Na2Be2Ni7ScAl12O36 in P1 | r2SCAN (remark: the magnetic order is undecided) | highest magnetic moment on any atom 0.76 μB | Js 0.02 T | min(E_non-FM) − EFM 0.0 meV per magnetic atom
Ba3Ga2HfO8 in P-3m1, electrons | r²SCAN + SOC | (PF/τ)_max (300 K) 2.7 ×10¹⁰ W/(m K² s) | (PF/τ)_max (600 K) 7.2 ×10¹⁰ W/(m K² s) | (PF/τ)_max (900 K) 16 ×10¹⁰ W/(m K² s)
Sc4RhPt2Zn in No. 166 | r2SCAN | Sc 3d contribution to N(EF) in states per eV per Sc atom 0.44 | Rh 4d contribution to N(EF) in states per eV per Rh atom 0.38 | Pt 5d contribution to N(EF) in states per eV per Pt atom 0.24 | Zn 3d contribution to N(EF) in states per eV per Zn atom 0.007
NaHg2InS4 in No. 121 | r²SCAN+rVV10 | Na-site Vzz 0.70 ×10²¹ V/m² | EFG asymmetry parameter η at the Na site 0.00 | Na quadrupolar coupling constant CQ (absolute value) 1.75 MHz | highest pure quadrupole resonance frequency of sodium 0.874 MHz | In-site Vzz -0.22 ×10²¹ V/m² | EFG asymmetry parameter η at the In site 0.00